Computed values

marcasite-type iron diphosphide / r2SCAN meta-GGA / ΔEf -0.43 eV atom⁻¹; vs experiment: formation enthalpy = -46 kcal/mol (298 K)
Ag2BS4Sb (space group Pmn21, orthorhombic), (100) surface plane, top layer half a plane of Ag, then S, SbBS2, S, 2 Ag and S / r2SCAN meta-GGA / specific surface energy 0.49 J m-2